According to DFT-r2SCAN, Mo4GaSiC2 (P-6m2) has an interband ε2 (0.5 eV) of 58, an interband ε2 (0.75 eV) of 30, an interband ε2 (1 eV) of 34, an interband ε2 (1.25 eV) of 29, an interband ε2 (1.5 eV) of 29 and an interband ε2 (2 eV) of 22.

At the r²SCAN+rVV10 level, ordered CdTe0.25Se0.25S0.5 (I-42m, tetragonal) shows an energy above hull of 24 meV/atom, a cohesive energy of 2.76 eV/atom, a density of 5.33 g/cm³ and a formation energy with spin-orbit coupling of -0.676 eV/atom.

At the DFT-r2SCAN level, In3Ga5 (P4/mmm) (remark: elastically unstable) shows an elastic constant (C11) of 56.2 GPa, an elastic constant (C12) of 44.1 GPa, an elastic constant (C13) of 47.8 GPa, an elastic constant (C33) of 54.3 GPa, an elastic constant (C44) of 2.5 GPa and an elastic constant (C66) of -2.4 GPa.

At the PET-OMAD-S (machine-learned potential) level, BaMg3Te4 (Pm-3m, cubic) shows a volume of 31.0 Å³ per atom.

According to r²SCAN+rVV10, non-crystalline Si0.91H0.09 (2.364 g/cc) (remark: a learned potential made the glass) has a Cahill-Pohl minimum thermal conductivity at 300 K of 1.1 W/(m K), a Cahill-Pohl minimum thermal conductivity at high temperature of 1.3 W/(m K), a longitudinal speed of sound of 7.71 km/s and a transverse speed of sound of 4.32 km/s.

According to DFT-r2SCAN, Ti2Co4Al3 (P-3m1) has a magnetisation of 0.42 T and a spin polarisation at Fermi level of 9 %.

According to WC, InGaB4As6 (Cm) (remark: doubtful: it includes the strain energy of another functional's geometry) has a formation energy of 0.06 eV per atom.

According to DFT (LDA), Ca2H2BrI (P4mm) has a volume of 19.6 Å³ per atom.

According to r²SCAN+rVV10, AcMg3Sb3 (R-3, rhombohedral) has an electrons per atom (filled shells, Ac 6d) of 2.0, an electrons per atom (filled shells, Ac 5f) of 0.4, a band centre from the valence band top (filled shells, Ac 5f) of -2.24 eV, an electrons per atom (filled shells, Sb 5s) of 1.7, a band centre from the valence band top (filled shells, Sb 5s) of -8.69 eV and an electrons per atom (filled shells, Sb 5p) of 4.5.

According to DFT-HSE06, Si→As substitution at the PtSi(001)/Si(001) junction interface (0.84×10¹⁴ per cm²) (remark: a nearly equal site gives another shift; the reference site may not be converged; an idealized interface; the same calculation in r2SCAN failed its lab check) has a segregation energy (from the interior of Si) of -0.93 eV, a segregation energy (from the interior of PtSi) of -1.89 eV and a partition energy (inside PtSi less inside Si) of 0.96 eV.

At the DFT-r2SCAN level, HfCrAl4 (Pmma, orthorhombic) (remark: metallic, and in good metals electrons carry most of the heat) shows a bulk over shear modulus of 1.87, a longitudinal sound speed of 5.61 km/s, a transverse sound speed of 3.13 km/s, a mean sound speed of 3.49 km/s, a Debye temperature of 407 K and a minimum lattice thermal conductivity of 1.0 W/(m K).

According to DFT-r2SCAN, lutetium orthoniobate (P2/c, monoclinic) has a rms displacement along one axis at 298 K (Lu) of 0.063 Å, a rms displacement along one axis at 298 K (Nb) of 0.058 Å and a rms displacement along one axis at 298 K (O) of 0.077 Å.